According to DFT-r2SCAN, Y$_{3}$Sc$_{2}$In$_{3}$ intermetallic (Immm, no. 71) has a main component V$_{zz}$ of the EFG tensor at Sc of -1.68 ×10²¹ V/m², an EFG asymmetry parameter η at the Sc site of 0.70, a modulus of the scandium nuclear quadrupole coupling e²Qq/h of 8.96 MHz and a max. NQR freq. (Sc) of 1.82 MHz.
At the r2SCAN+U level, the actinium cobalt iron oxide Ac$_{2}$CoFeO$_{6}$ (P4/mmm, no. 123) shows a formation energy from the elements of -2.70 eV atom⁻¹.